Sc3Ni7B2 (space group C2/m), neutral vacancy on the Sc sublattice (V_Sc) (16-fold site), 36-atom cell, from the pure elements; PET-OMat-S (machine-learned potential); formation enthalpy: 1.96 eV
Sc2NiPtC (space group P4/mmm), neutral vacancy on the Pt sublattice (V_Pt), Pt-rich; DFT (r2SCAN); formation enthalpy: 2.22 eV
WMoS3Se (space group Cm), neutral Mo interstitial (Mo_i), 36-atom cell, from the pure elements; SevenNet-0 (machine-learned potential) (remark: doubtful: it includes the strain energy of another functional's geometry); formation enthalpy: 2.32 eV
Ta2Co3Au2 (space group R-3m), neutral vacancy on the Au sublattice (V_Au), 28-atom cell, from the pure elements; PET-OMat-S (machine-learned potential); formation enthalpy: 1.74 eV
YGa6Al (space group P4/mmm), neutral vacancy on the Ga sublattice (V_Ga) (site 1 of 2), 64-atom cell, from the pure elements; DFT (r2SCAN); formation enthalpy: 0.47 eV
W2Ir9Pt (space group P4/mmm), neutral vacancy on the Pt sublattice (V_Pt), 48-atom cell, from the pure elements; GAM (remark: doubtful: it includes the strain energy of another functional's geometry); formation enthalpy: 2.16 eV
SrIrRh2Ga4 (space group R-3m), neutral vacancy on the Ir sublattice (V_Ir), 32-atom cell, from the pure elements; hybrid DFT (HSE06) (remark: doubtful: it includes the strain energy of another functional's geometry); formation enthalpy: 0.82 eV
La2Ni3AuAs4 (space group P-4m2), neutral vacancy on the Au sublattice (V_Au), 40-atom cell, from the pure elements; OFR2 (remark: doubtful: it includes the strain energy of another functional's geometry); formation enthalpy: -0.09 eV